compound & symmetry & system & functional & remark & result \\
\hline
gamma-tellurium dioxide & - & substitutional fluorine on the oxygen site, crystallographic site 4a located at 0.17, 0.25, 0.22 & r2SCAN with HSE06 band edges & - & (+1/-1) level relative to the valence band maximum 2.75 eV; (+1/-1) level's depth below the conduction band minimum 1.50 eV \\
As$_{2}$LiO$_{7}$Y & No. 5 & - & r2SCAN with spin–orbit coupling & - & valence-band spin splitting 0.00 meV; conduction-band spin splitting 0.00 meV \\
AgBi$_{5}$Se$_{8}$ & No. 216 & - & r2SCAN+rVV10 & - & DOS-weighted average of E − E$_{VBM}$ over occupied Se 4p states -2.13 eV \\
Ba$_{2}$FeO$_{5}$Tl & No. 36 & - & r2SCAN+U & - & modulus of elasticity in shear 25 GPa; modulus of elasticity 67 GPa \\
Y2Zn5Ga3 & P-4m2 & - & r²SCAN & - & CIELAB lightness 80; a* value 0.00; CIELAB b* 1; CIE 1976 a,b chroma 1 \\
NiPtRu$_{4}$ & No. 8 & ordering with Cm symmetry, 50% of pairs unlike & HSE06 & doubtful: it includes the strain energy of another functional's geometry & formation energy 0.16 eV atom⁻¹ \\
strontium hexafluoroarsenate (Sr(AsF$_{6}$)$_{2}$) & No. 221 & - & r²SCAN & - & occupation n_4s per As atom 0.6; DOS-weighted average of E − E$_{VBM}$ over occupied As 4s states -8.62 eV; occupation n_4p per As atom 0.9; DOS-weighted average of E − E$_{VBM}$ over occupied As 4p states -4.83 eV; occupation n_2p per F atom 5.6; DOS-weighted average of E − E$_{VBM}$ over occupied F 2p states -2.04 eV \\
RuSiY & No. 62 & - & r²SCAN & - & reflectance at a wavelength of 450 nm 46 %; reflectance at a wavelength of 550 nm 45 %; reflectance at a wavelength of 633 nm 49 %; reflectance at a wavelength of 650 nm 49 % \\
GaN$_{3}$Sc$_{2}$ & No. 139 & (001) plane strained biaxially by +2% & PBEsol & - & total energy per atom referenced to zero strain 9.028 meV per atom; mean in-plane stress (negative in compression) 6.696 GPa \\
B$_{2}$Mn$_{2}$Y & No. 139 & - & r²SCAN & - & atomic volume 12.4 Å³ per atom \\
CrHf$_{2}$Ir & No. 225 & - & r²SCAN & - & local magnetic moment on Hf -0.16 μB; local magnetic moment on Cr 1.35 μB \\
hexagonal magnesium diboride & - & - & r2SCAN with spin–orbit coupling & The undoped crystal's own electrons and holes change the coefficient by 10 μV/K or more up to 10²¹ per cm³ at 300 K, up to 10²¹ at 600 K and up to 10²¹ at 900 K, and the second set's often at heavier doping and lower temperature too. Those values hang on the overlap, and on giving electrons and holes the same relaxation time. r2SCAN can close a real gap. HSE06 gives these bands no gap & undoped electrical conductivity over relaxation time along the a axis at 300 K 1100 ×10¹⁸ per Ω m s; undoped electrical conductivity over relaxation time along the a axis at 600 K 1100 ×10¹⁸ per Ω m s; undoped electrical conductivity over relaxation time along the a axis at 900 K 1100 ×10¹⁸ per Ω m s; σ$_{c}$/τ (undoped, 300 K) 930 ×10¹⁸ per Ω m s; σ$_{c}$/τ (undoped, 600 K) 930 ×10¹⁸ per Ω m s; σ$_{c}$/τ (undoped, 900 K) 930 ×10¹⁸ per Ω m s \\